First-principles data

1. wurtzite AlP (P6_3mc): PBEsol+D3 cell volume V 81.87 Å³, number of formula units Z 2
2. orthorhombic Al2Sn2S5 (Pna2_1): r2SCAN meta-GGA conventional cell volume 871.6 Å³, number of formula units Z 4
3. orthorhombic Se (Cmcm): OFR2 unit cell volume (12 atoms) 269.7 Å³, volume per atom 22.47 Å³
4. trigonal Au3Cr7O12 (P-31m): r²SCAN+U unit cell volume (Z = 1) 246.6 Å³
5. hexagonal KTa3S6 (P-62m): DFT (PBEsol) unit cell volume (Z = 1) 232.8 Å³
6. Rb5KO2Te (P4/mmm): HISS volume of the unit cell 338.9 Å³, number of formula units Z 1, volume per atom 37.66 Å³
7. trigonal Ti2Si2MoC5 (P3m1): DFT (PBEsol) unit cell volume 118.3 Å³, number of formula units Z 1
8. Cu3Au-type MnPt3: AM05 unit-cell volume 57.62 Å³, number of formula units Z 1